| crystal | space group | functional | colour parameter L* | a* (CIELAB colour) | b* value | CIELAB chroma C* |
|---|---|---|---|---|---|---|
| PtAsTe4 | C2/m | r²SCAN+rVV10 | 87 | 1 | 1 | 1 |